DFT results

Task: estimate the DFT-r2SCAN result for K<sub>2</sub>AcPuO<sub>6</sub> (space group P2<sub>1</sub>/c, #14).
Answer: E<sub>hull</sub> 0.0 meV atom⁻¹, energy of cohesion 5.22 eV atom⁻¹, mass density 6.25 g/cc and heat of formation with spin-orbit effects included -2.737 eV atom⁻¹

Q: What does DFT-r2SCAN give for In<sub>6</sub>Ga (space group C2/m, #12)?
A: The In–Ga nearest-neighbor distance is 2.83 Å and the NN In–In separation is 3.03 Å.

Q: What does DFT-r2SCAN give for Bi<sub>4</sub>V<sub>2</sub>O<sub>11</sub> (space group Cm, #8)?
A: The single-crystal elastic constant C44 is 21.2 GPa, the single-crystal elastic constant C55 is 41.2 GPa, the single-crystal elastic constant C66 is 47.1 GPa, the single-crystal elastic constant C15 is 13.0 GPa, the single-crystal elastic constant C25 is 3.4 GPa and the single-crystal elastic constant C35 is 24.5 GPa.

Q: What does r2SCAN+rVV10 give for CsAgNpSe<sub>3</sub> (space group Cmcm, #63)?
A: The E<sub>hull</sub> is 0.0 meV atom⁻¹, the energy of cohesion is 4.18 eV atom⁻¹, the mass density is 6.63 g/cc and the heat of formation with spin-orbit effects included is -1.342 eV atom⁻¹.

Q: What does DFT-r2SCAN give for Sr<sub>2</sub>Pt<sub>4</sub>ZnGa<sub>3</sub> (space group P-4m2, #115)?
A: The partial DOS of Sr 4d states at E<sub>F</sub> per eV and Sr atom is 0.37, the partial DOS of Pt 5d states at E<sub>F</sub> per eV and Pt atom is 0.36, the partial DOS of Zn 3d states at E<sub>F</sub> per eV and Zn atom is 0.009, the partial DOS of Ga 4s states at E<sub>F</sub> per eV and Ga atom is 0.094 and the partial DOS of Ga 4p states at E<sub>F</sub> per eV and Ga atom is 0.51.

Task: estimate the DFT-r2SCAN result for LiVOsSi (space group F-43m, #216).
Answer: Li–Si nearest-neighbor distance 2.53 Å, Li–V nearest-neighbor distance 2.53 Å and V–Os nearest-neighbor distance 2.53 Å

Q: What does HLE16 give for AgNi<sub>2</sub>AlO<sub>4</sub> (space group I-42m, #121)?
A: The maximum local spin moment is 1.432 μ_B.

Task: estimate the DFT-r2SCAN result for C (space group Fd-3m).
Answer: average linear thermal expansivity at T = 300 K 1.1 ppm/°C, linear thermal expansivity α averaged over the range 300–1000 K 3.2 ppm/°C, α<sub>L</sub> (full QHA, 300 K) 1.1 ppm/°C, thermodynamic Gruneisen parameter (300 K) 0.81, thermal pressure coefficient at 300 K 1.4 MPa/K and relative volume increase due to zero-point motion 1.14 % of volume
In the lab, it shows a linear thermal expansion coefficient of 1 10⁻⁶/K (diamond, 300 K, type IIa) and a Grüneisen parameter of 1.1 (diamond, 298 K, from expansion).

Task: estimate the EV93 result for CaSiCl<sub>6</sub> (space group R-3, #148) (remark: doubtful).
Answer: harmonic mean of the directional hole effective masses 6.623 mₑ

Q: What does r2SCAN+U give for BiCoRhO<sub>6</sub> (space group P312, #149)?
A: The abs(C<sub>Q</sub>) for O is 5.59 MHz and the position of the highest-frequency peak in the oxygen NQR spectrum is 1.57 MHz.

Q: What does DFT-r2SCAN give for the bismuth gallium iridium sulfide BiGaIr2S6 (space group P21/m, #11)?
A: The bulk/shear modulus ratio is 1.78, the longitudinal sound velocity v<sub>L</sub> is 3.94 km/s, the shear sound velocity is 2.23 km/s, the mean sound velocity v<sub>m</sub> is 2.48 km/s, the T<sub>D</sub> is 272 K and the minimum lattice thermal conductivity is 0.63 W m-1 K-1.

Task: estimate the DFT-r2SCAN result for AlNpF<sub>6</sub> (space group Fm-3m, #225).
Answer: electron effective mass for density of states calculations 18 mₑ, effective conduction band density of states (300 K) 1.9e+21 cm⁻³, energy distance to the next-lowest conduction band with the same spin orientation 0.00 eV, energy offset to the CBM of the other spin channel 0.71 eV, m<sub>dh</sub>* 22 mₑ and effective density of states in the valence band at 300 K 2.7e+21 cm⁻³

Q: What does DFT-r2SCAN give for the Tb-Pd-Sn compound TbPd2Sn (space group Fm-3m, #225)?
A: The λ<sub>dip</sub> (reflectance) is 450 nm and the R at the reflectance dip is 24 %.

Task: estimate the DFT-r2SCAN result for Ba<sub>3</sub>PtAg (space group Cmmm, #65).
Answer: luminous transmittance T<sub>lum</sub> for a 10 nm thin film 59 %, width of the hyperbolic region 0.00 eV and mean ε2 over 800–2500 nm (interband only, no Drude term) 27

Q: What does DFT-r2SCAN give for Y2CuAu4Ga3 (space group P-4m2)?
A: The plasma energy ħω_p is 4.86 eV, the root-mean-square Fermi velocity is 5.82 ×10⁵ m/s, the ρ·λ is 12.9 ×10⁻¹⁶ Ω m², the ω<sub>p</sub>,min is 3.50 eV, the largest principal plasma frequency is 5.41 eV and the electrical resistivity times electron mean free path (ρ·λ) for transport along the best axis is 10.3 ×10⁻¹⁶ Ω m².

Q: What does r2SCAN + spin-orbit coupling give for holes in the valence band of W<sub>3</sub>MoSe<sub>6</sub>S<sub>2</sub> (space group P3m1, #156) (remark: The undoped crystal's own electrons and holes change the coefficient by 10 μV/K or more up to 10¹⁸ per cm³ at 600 K and up to 10¹⁹ at 900 K, and the second set's often at heavier doping and lower temperature too. Those values, of which some even have their sign reversed, hang on the gap, and on giving electrons and holes the same relaxation time. r2SCAN usually makes a gap too narrow. HSE06 gives these bands a gap of 0.78 eV)?
A: The Seebeck coefficient S at T = 600 K and doping concentration 1e+18 cm⁻³ is 445 uV/K, the Seebeck coefficient S at T = 600 K and doping concentration 1e+19 cm⁻³ is 398 uV/K, the Seebeck coefficient S at T = 600 K and doping concentration 1e+20 cm⁻³ is 206 uV/K and the Seebeck coefficient S at T = 600 K and doping concentration 1e+21 cm⁻³ is 64 uV/K.

Task: estimate the DFT-r2SCAN result for LuTl<sub>3</sub> (space group Pm-3m, #221).
Answer: electron occupation of the 6p subshell per thallium atom 1.8 and centroid of the occupied Tl 6p PDOS (E<sub>F</sub> = 0) -3.10 eV

Task: estimate the DFT-r2SCAN result for PoO<sub>2</sub> (space group Pa-3, #205).
Answer: mass density 9.40 g/cc, E<sub>compound</sub> − E<sub>competing</sub> phases 77 meV atom⁻¹ and energy of cohesion 3.63 eV atom⁻¹
Measurements on PoO2 (Fm-3m) find a density of 8.9 g/cm³.

Q: What does DFT-r2SCAN give for Ti<sub>2</sub>Mo (space group I4/mmm, #139)?
A: The mass density is 6.42 g/cc, the E<sub>compound</sub> − E<sub>competing</sub> phases is 47 meV atom⁻¹, the energy of cohesion is 5.04 eV atom⁻¹ and the N(E<sub>F</sub>) is 1.22 per eV per atom.

Q: What does HSE06+D3 give for LiCuI<sub>2</sub> (space group I-42d, #122)?
A: The ΔH<sub>f</sub> is -0.80 eV atom⁻¹.

Task: estimate the DFT-r2SCAN result for MnRh<sub>3</sub>In<sub>2</sub> (space group P-3m1, #164).
Answer: K<sub>0</sub> 173 GPa

Q: What does r2SCAN+rVV10 give for La<sub>2</sub>Y<sub>2</sub>S<sub>3</sub> (space group C2/m, #12)?
A: The electron occupation of the 5d subshell per lanthanum atom is 2.2, the electron occupation of the 4f subshell per lanthanum atom is 0.2, the centroid of the occupied La 4f PDOS (E<sub>F</sub> = 0) is -2.47 eV, the electron occupation of the 4d subshell per yttrium atom is 2.0, the centroid of the occupied Y 4d PDOS (E<sub>F</sub> = 0) is -2.68 eV and the electron occupation of the 3p subshell per sulfur atom is 4.5.

Task: estimate the r2SCAN+U result for Sr3Fe2OsO9 (space group P-3m1).
Answer: net magnetization 0.00 μ_B/atom

Q: What does DFT-r2SCAN give for Cu2Mo3Se4 (space group P-1)?
A: The mass density is 6.87 g/cc, the E<sub>compound</sub> − E<sub>competing</sub> phases is 36 meV atom⁻¹, the energy of cohesion is 4.33 eV atom⁻¹ and the N(E<sub>F</sub>) is 0.41 per eV per atom.

Q: What does r2SCAN+rVV10 give for GaSiTe3 (space group C2/m)?
A: The electron effective mass along an axis tilted 24 degrees from [101] is 0.35 mₑ, the electron effective mass m<sub>e</sub>* along the b direction is 0.45 mₑ and the electron effective mass along an axis tilted 3 degrees from [10−1] is 0.95 mₑ.

Q: What does r2SCAN+U and HSE06 give for sarcopside-type Co<sub>3</sub>(PO<sub>4</sub>)<sub>2</sub>?
A: The strongest infrared line wavenumber is 1045 cm-1, the absolute infrared intensity of the most intense band is 1724 km/mol, the infrared intensity sum is 8158 km/mol and the maximum polar-mode LO frequency ω<sub>LO</sub> is 1151 cm-1.

Q: What does DFT-r2SCAN give for YTa<sub>2</sub>C<sub>3</sub> (space group P-3m1, #164)?
A: The net magnetization is 0.00 μ_B/atom.

Task: estimate the r2SCAN with HSE06 band edges result for a F substitutional on S in zinc-blende MgS.
Answer: zero-phonon transition energy for hole capture by the q = 0 defect 3.59 eV, ⟨ħω⟩ (h⁺ capture, initial q = 0) 35 meV and vertical emission energy for radiative hole capture by the 0 state 2.71 eV

Task: estimate the DFT-r2SCAN result for a (111) slab of NiFe<sub>8</sub>Ga<sub>7</sub>Te<sub>8</sub>O<sub>48</sub> (space group C2, #5).
Answer: γ<sub>surf</sub> 1.04 J m⁻²

Task: estimate the r2SCAN + spin-orbit coupling result for Cu2HgSnTe2S2 (space group C2, no. 5) (remark: The undoped crystal's own electrons and holes change the coefficient by 10 μV/K or more up to 10¹⁹ per cm³ at 300 K, up to 10²⁰ at 600 K and up to 10²⁰ at 900 K, and the second set's often at heavier doping and lower temperature too. Those values, of which some even have their sign reversed, hang on the gap, and on giving electrons and holes the same relaxation time. r2SCAN usually makes a gap too narrow. HSE06 gives these bands a gap of 0.51 eV).
Answer: undoped Seebeck coefficient at 300 K -88 uV/K, undoped Seebeck coefficient at 600 K -100 uV/K and undoped Seebeck coefficient at 900 K -88 uV/K

Q: What does HISS give for Cu<sub>2</sub>CdSiSeTe<sub>3</sub> (space group Cm, #8) (uniaxially strained by -3% along [100], zero transverse strain)?
A: The calculated band-gap energy is 1.78 eV.

Q: What does DFT-r2SCAN give for TaPd2 (space group Immm) (at 600 K) (remark: metallic, and in good metals electrons carry most of the heat; by r2SCAN, their part is 47 W/(m K) at 300 K; the lattice part leaves out scattering by electrons, so may be too high)?
A: The lattice thermal conductivity is 5.0 W m-1 K-1, the phonon thermal conductivity of the isotopically pure crystal is 5.1 W m-1 K-1, the κ<sub>L</sub> at 100 nm grain size is 4.3 W m-1 K-1, the lattice heat diffusivity is 1.9 mm²/s, the C<sub>V</sub> is 2.64 MJ/(m³ K) and the anharmonic phonon linewidth as a percentage of phonon frequency (weighted by heat capacity) is 2.0.